Calculated properties

[r2SCAN meta-GGA] K3RhF6 [C2/m]: band gap E_g neglecting spin-orbit coupling (r2SCAN) = 2.82 eV
[r2SCAN meta-GGA] Ba2Au6SnSi [R-3m]: ε_2^inter(3 eV) = 7.4, ε_2^inter(5 eV) = 4.6
[HSE06 hybrid DFT] CsRb2CuO2 [I4/mmm, #139]: calculated energy band gap = 2.84 eV
[r2SCAN meta-GGA] LaZn2PN4 [I-42m, #121] (remark: signs depend on the cell's orientation): electro-optic coefficient r63 = 1.94 pm/V, electro-optic coefficient r41 = 1.39 pm/V
[r2SCAN meta-GGA] Mn2AlSi [I4/mmm, #139]: colour parameter L* = 76, a* coordinate in CIELAB color space = 0.00, b* coordinate in CIELAB colour space = 1, CIELAB chroma C* = 1
[r2SCAN meta-GGA] MgTiAgAu [F-43m]: N(E_F) including spin-orbit coupling = 0.58 per eV per atom
[r²SCAN+rVV10 shifted to the HSE06 gap] Rb4CeU3Te8 [R-3m, #166]: calculated absorption onset energy minus bandgap = 0.01 eV, optical absorption edge at 10 μm⁻¹ (direct transitions only) = 1.32 eV, direct-transition absorption coefficient α(589 nm) = 7.9 per μm, ideal solar conversion efficiency of a 0.5 micron thick PV cell without phonon-assisted absorption = 30.1 %
[r²SCAN with spin–orbit coupling] ordered V2Ga0.5Al0.5 [P4/mmm, #123]: magnetic anisotropy energy density = 0.12 MJ/m³, anisotropy energy E_ani = 0.016 meV per magnetic atom
[r²SCAN+D4] ordered Rb0.5Na0.5BeP [P4mm, #99] (remark: doubtful): average high-frequency dielectric constant = 6.648, static refractive index n(0) averaged over directions = 2.578
[r2SCAN meta-GGA] IrPd5Al6 [Immm, #71]: Ir 5d PDOS at E_F (states/eV/Ir atom) = 0.71, Pd 4d PDOS at E_F (states/eV/Pd atom) = 0.23, Al 3p PDOS at E_F (states/eV/Al atom) = 0.28
[PBE0] α-quartz SiO2 [P3221], Al on Si's site next to interstitial F (remark: Al_Si–F_i can rearrange into a lower defect; F_i can rearrange into a lower defect): E_b for (Al_Si–F_i) (q = -1) from Al_Si (q = -1) + F_i (q = 0) (energy released on pairing) = 0.45 eV, E_b for (Al_Si–F_i) (q = -2) from Al_Si (q = -1) + F_i (q = -1) (energy released on pairing) = -1.04 eV
[r²SCAN+rVV10] C30H24MnN4O8 [P-1, #2]: fully spin-polarised energy range at the top of the valence band = 1.74 eV, conduction band edge splitting ΔE_c between spin channels = 0.04 eV